DFT results

Crystal & Space group & Method & Volume of the conventional unit cell (hexagonal axes, Z = 3) [Å³] \\
\hline
Zn2TiSnO6 & R3 & GGA-PBEsol & 322.4 \\